Computed values

Ga2K2O7Sb2 in P-3m1, No. 164
functional: r2SCAN
unit cell volume (Z = 1): 235.4 Å³
volume per atom: 18.11 Å³

CsCd4As3 in P4/mmm
functional: r²SCAN+rVV10
unit cell volume (8 atoms): 218.2 Å³

VS (vanadium monosulfide) in Cmcm, No. 63
functional: PET-OMat-S (machine-learned potential)
unit cell volume (8 atoms): 106.8 Å³
volume per atom: 13.34 Å³

HfIr4Mg3 in Im-3m, No. 229
functional: r2SCAN
unit cell volume: 245.0 Å³
number of formula units Z: 2

InSc7 in Fm-3m, No. 225
functional: PBEsol
unit cell volume (Z = 4): 740.0 Å³

L12 CrPt3
functional: LDA
unit cell volume (4 atoms): 56.32 Å³

F6HfInNa in P312, No. 149
functional: PET-MAD-S 1.6 (machine-learned potential)
unit cell volume (9 atoms): 165.2 Å³
volume per atom: 18.36 Å³

CuP3 in I-42d, No. 122
functional: HSE06
unit cell volume (16 atoms): 275.0 Å³